DFT (r2SCAN) predicts that Ca2AlGeAs [P21/m] has a Pugh's ductility index (B/G) of 1.82, a longitudinal wave velocity of 5.09 km s⁻¹, a S-wave velocity VS of 2.86 km s⁻¹, an average elastic wave velocity vm of 3.19 km s⁻¹, a Debye temp. of 326 K and a lower limit of lattice thermal conductivity of 0.71 W/(m·K). DFT (PBEsol) gives Si substituting for Al in InAlO2 [R-3m] (1 in 7) (remark: doubtful) a substitution energy of 1.1 eV.